Computed values

Within r2SCAN+U+rVV10, monoclinic VO(OH)₂ in C2/c (absolute temperature 300 K) is found to have a median vg (heat carriers, lowest-κ direction) of 2.4 km/s and a median phonon lifetime (heat-carrying modes, minimum-κ direction) of 13 ps.
Within r2SCAN meta-GGA, trigonal InAlWO₆ in P3̄1c is found to have a static k value of 22.0.
trigonal CaMg₂AsP in P3̄m1 ((2+2) SL) was studied in PBEsol+D3(BJ) (remark: doubtful: it includes the strain energy of another functional's geometry), where its formation energy per atom equals -0.96 eV/atom.
Within optB88-vdW, Fe2CoPtNi2 in P4mm (-0.8% biaxial strain in the (110) plane) is found to have a density of states within about 0.2 eV of the Fermi energy of 1.013 states/eV per atom, a spin polarization ratio near the Fermi energy of -61.64 % and a maximum local spin moment of 2.663 μ_B.
Within r2SCAN meta-GGA, monoclinic Sc₆BS₅ in C2/m is found to have a Bader partial charge averaged over Sc sites of 1.66 e, a Bader partial charge averaged over B sites of -2.33 e and a Bader partial charge averaged over S sites of -1.52 e.
MgSb4O9 in P2/c was studied in HSE06 hybrid DFT, where its average volume per atom equals 13.2 Å^3/atom.
Within HSE06 hybrid DFT, cubic LiCoCr₄S₈ in F4̄3m is found to have a calculated bandgap energy of 0.00 eV.
Within r2SCAN meta-GGA, GdNiSb in F-43m (at 600 K) is found to have a size of cubic forces relative to harmonic forces in per cent for classical thermal motion of 20, a four-phonon scattering as a percentage of all scattering of heat-carrying phonons of 16 and a 100 × κC/(κP + κC) of 4.